Simulation summary

DFT (PBEsol) gives TiO2(B) in C2/m a unit cell volume (Z = 8) of 284.3 Å³. r2SCAN+U gives Ni4MnO5 in R-3m a conventional cell volume (hexagonal axes) of 284.1 Å³ and a number of formula units Z of 3. optB88-vdW gives Sn4Si5Ge in Imm2 a unit-cell volume of 537.0 Å³, a number of formula units Z of 2 and a volume per atom of 26.85 Å³. r2SCAN meta-GGA predicts that Ba2HfTiO6 in P4/mmm has a unit cell volume (10 atoms) of 136.9 Å³. HSE06+D3 predicts that BiSe in R-3m has a cell volume V (hexagonal axes) of 313.6 Å³, a number of atoms in the cell of 12 and a volume per atom of 26.13 Å³. r2SCAN meta-GGA gives Ba6Ti5OS15 in C2221 a cell volume of 2539 Å³ and a number of formula units Z of 4. r2SCAN meta-GGA gives Ir3PtCu4 in P4/mmm a unit cell volume (8 atoms) of 105.1 Å³. DFT (PBEsol) gives Au2In3Al in Cmmm a cell volume V of 525.1 Å³ and a number of formula units Z of 4. DFT-LDA gives fluorite-type SrCl2 a unit cell volume (Z = 4) of 317.4 Å³ and a volume per atom of 26.45 Å³. PET-OMat-S (machine-learned potential) gives ordered CdS0.25Se0.75 in P3m1 a cell volume of 231.5 Å³, a number of atoms in the cell of 8 and a volume per atom of 28.94 Å³. r2SCAN+rVV10 gives InGaPSb in R3m a volume of the conventional unit cell (hexagonal axes) of 648.9 Å³, a number of formula units Z of 6 and a volume per atom of 27.04 Å³. r2SCAN meta-GGA gives GaInAl2O6 in P-3m1 a unit cell volume of 101.8 Å³, a number of atoms in the cell of 10 and a volume per atom of 10.18 Å³. HSEsol gives MgNiO2 in I41/amd (remark: not the ground state) a unit cell volume (Z = 4) of 143.3 Å³. r2SCAN meta-GGA gives YInN2 in Pna21 a unit-cell volume (Z = 4) of 267.0 Å³. r2SCAN+rVV10 predicts that Li2MgSn in F-43m has a unit-cell volume (Z = 4) of 307.7 Å³ and a volume per atom of 19.23 Å³. r2SCAN meta-GGA predicts that Ba3FeSbO7 in Cmcm has a cell volume (48 atoms) of 710.9 Å³. r2SCAN meta-GGA gives Sr3YFeN4 in P21/m a conventional cell volume of 336.6 Å³ and a number of atoms in the cell of 18. HSE06 hybrid DFT gives BePbPSb in Cc a conventional cell volume (16 atoms) of 391.1 Å³. DFT (PBEsol) predicts that Ag3Sn in Pm-3m has a volume of the unit cell of 72.64 Å³, a number of atoms in the cell of 4 and a volume per atom of 18.16 Å³. EAM (force field) gives TaTi5WCo5 in Imm2 a unit cell volume of 356.1 Å³, a number of formula units Z of 2 and a volume per atom of 14.84 Å³. DFT (PBEsol) predicts that LaNb2Ge2 in I4/mmm has a unit cell volume of 202.5 Å³, a number of formula units Z of 2 and a volume per atom of 20.25 Å³. r2SCAN meta-GGA predicts that Sc3FeGe3 in C2/m has a conventional cell volume of 502.6 Å³ and a number of atoms in the cell of 28. PET-OMat-S (machine-learned potential) predicts that BeZrIrAl in P-42m has a cell volume of 244.4 Å³ and a number of formula units Z of 4. r2SCAN meta-GGA gives TiCuGa in P63/mmc a unit cell volume (6 atoms) of 86.04 Å³. r2SCAN meta-GGA gives CaAgTe2 in P21/c a unit cell volume of 450.6 Å³, a number of atoms in the cell of 16 and a volume per atom of 28.16 Å³. MACE-MPA-0 (machine-learned potential) predicts that Cd6TeS3Se2 in Cm has a cell volume V of 699.7 Å³ and a number of formula units Z of 2. PET-OMat-S (machine-learned potential) predicts that NiCoSi2 in P4/mmm has a conventional cell volume (Z = 1) of 43.78 Å³. r2SCAN meta-GGA predicts that K2NbO3(OH) in P21 has a volume of the unit cell of 212.2 Å³, a number of atoms in the cell of 16 and a volume per atom of 13.26 Å³. r2SCAN+D4 gives MoO2(OH)2 in Cmc21 a cell volume V of 289.2 Å³, a number of formula units Z of 4 and a volume per atom of 10.33 Å³. TPSS gives MgSnPAs in I212121 a unit cell volume of 428.2 Å³ and a number of formula units Z of 4. PBEsol+D3 predicts that wurtzite BeSe has a cell volume of 66.67 Å³ and a number of formula units Z of 2. DFT (PBEsol) gives CrCoFe6 in I4/mmm (remark: doubtful) a unit-cell volume (16 atoms) of 174.2 Å³ and a volume per atom of 10.89 Å³.